Calculated properties

largely disordered BaZr on amorphous ZrO2 with 7 O/nm² between them
functional: r2SCAN with HSE06 band edges
remark: a learned potential made the glass; doubtful
Φ_Bp: 4.413 eV